{"compound": "PdNiFe2", "space_group": "P4/mmm", "method": "SCAN+rVV10", "volume of the unit cell (4 atoms) [Å³]": 48.78}